Computed values

When PtMoS₄ (platinum molybdenum sulfide) (P6₃/mmc) is calculated with r2SCAN+rVV10, the total magnetic moment per formula unit is 0.00 μB.

We ran r2SCAN meta-GGA on the Mn-Cr-Ga compound Mn₂CrGa (P4/mmm) and found that its net moment per formula unit is 4.15 μB.

We ran r2SCAN+rVV10 on (PH₂Cl)(PCl₃)(POCl₃)·H₂O (P1) and found that its net magnetic moment is 0.00 μB/formula unit.

We ran r2SCAN+rVV10 on vanadium(IV) selenide (VSe₂) (P2₁/m) and found that its total magnetic moment is 1.08 μB per formula unit.

When ZrNbO₄F (Pmma) is calculated with HSE06 hybrid DFT, the magnetic moment is 0.00 μB per formula unit.

When Mg3Rh8Tl4Sn3 (I4/mmm) is calculated with r2SCAN meta-GGA, the magnetic moment per formula unit is 0.00 μB.

We ran r2SCAN+rVV10 on CaMg(O2)2 (R-3) and found that its total spin moment is 0.00 μB per formula unit.

When SiP₂N₄S (P2₁/c) is calculated with r2SCAN+rVV10, the magnetic moment is 0.00 μB/formula unit.

When Bi₂GeO₅ (C2/m) is calculated with r2SCAN meta-GGA, the magnetic moment is 0.00 μB/formula unit.

When scandium oxide fluoride (ScOF) (P4₂/m) is calculated with r2SCAN+rVV10, the magnetic moment per formula unit is 0.00 μB.

We ran r2SCAN+rVV10 on K₂ReS₄ (potassium rhenium sulfide) (P2₁/m) and found that its magnetic moment is 1.00 μB/formula unit.

When bismuth manganese trioxide (BiMnO₃) (R3c) is calculated with GGA-PBEsol, the magnetic moment is 4.0 μB/formula unit.

When Mg4As2Te (I-4m2) is calculated with r2SCAN meta-GGA, the net magnetic moment is 0.00 μB per formula unit.

We ran PBE+U on Cr3ZnFe8O16 (P-4m2) (remark: another spin order may be lower) and found that its magnetic moment is 28.0 μB/formula unit.

When CuCoIn₂Se₅ (copper cobalt indium selenide) (P2₁/c) is calculated with r2SCAN+rVV10 (remark: the magnetic order is undecided), the net moment per formula unit is 0.00 μB.

When the Cs-Li-Mg-Sn compound CsLiMgSn (Pmn2₁) is calculated with r2SCAN meta-GGA, the total spin moment is 0.00 μB/formula unit.

When NiCrF₄ (nickel chromium fluoride) (Cmmm) is calculated with r2SCAN+U, the magnetic moment is 2.00 μB per formula unit.

When the Ti-Rh compound Ti₃Rh (P4/mmm) is calculated with GGA-PBE, the net magnetic moment is 0.00 μB per formula unit.

We ran r2SCAN+U on AgFe(SeO₄)₂ (C2/m) and found that its total magnetic moment is 0.00 μB per formula unit.

When MnAuSb (manganese gold antimonide) (P4/nmm) is calculated with GGA-PBE, the M_tot per f.u. is 0.00 μB.

When Ti₃P (titanium phosphide) (P4₂/n) is calculated with r2SCAN meta-GGA, the magnetic moment is 0.00 μB/formula unit.

When the Pr-Ni-Sn compound Pr₂Ni₂Sn (Immm) is calculated with r2SCAN meta-GGA (remark: 4f moments left out), the total magnetic moment is 0.00 μB per formula unit.

When Rb2CoI4 (P21/m) is calculated with r2SCAN+rVV10, the magnetic moment is 0.00 μB per formula unit.

We ran r2SCAN meta-GGA on EuZnSi (europium zinc silicide) (P6₃/mmc) and found that its magnetic moment is 7.03 μB/formula unit.